First-principles data

We ran hybrid DFT (HSE06) on MnAlZrO5 (P21/c) and found that its unit cell volume is 652.8 Å³ and its number of formula units Z is 8. We ran DFT (r2SCAN) on potassium metaphosphate (KPO3) (Pnma) and found that its volume of the unit cell (Z = 4) is 322.8 Å³.